DFT results

Rb2Pu(PO4)2 [P-3] by DFT-r2SCAN => m_h (∥ ab) 17 m_e
NaTcF5 [C2/c] by DFT-r2SCAN => effective mass of holes in the a direction 13 m_e, hole eff. mass (b direction) 17 m_e
AgTaS3 [P21/m] by r2SCAN+rVV10 => hole eff. mass (b direction) 0.13 m_e, m_h* at 18° from [10−1] 2.0 m_e, m_h* at 7° from [101] 3.2 m_e
wurtzite GeSi by DFT-r2SCAN => m_h (∥ ab) 0.31 m_e, c-axis hole mass m_h,c 0.53 m_e
NH4Y(SO4)2·H2O [P21/c] by DFT-r2SCAN => effective hole mass along a direction tilted 19° from the normal to the b–c plane 14 m_e, hole eff. mass (b direction) 22 m_e
Cd2SnBr6 [C2/m] by r2SCAN+rVV10 => c-axis hole mass m_h,c 0.65 m_e, hole eff. mass (b direction) 1.7 m_e, m_h* normal to the bc plane 29 m_e
MnAsO4·H2O [C2/c] by r2SCAN+U => m_h* at 2° from [101] 5.6 m_e, hole eff. mass (b direction) 9.9 m_e, m_h* at 2° from [10−1] 23 m_e
C4H6N2OS [P212121] by r2SCAN+rVV10 => hole eff. mass (b direction) 2.4 m_e, effective mass of holes in the a direction 6.2 m_e, c-axis hole mass m_h,c 9.4 m_e